Formula, Space group, Case, Theory, Computed smallest direct gap [eV]
Ag1 H1 S1, #39, -, HISS, 3.848
O8 Sr6 Zr1, #225, pressure: 2 GPa, hybrid DFT (HSE06), 5.431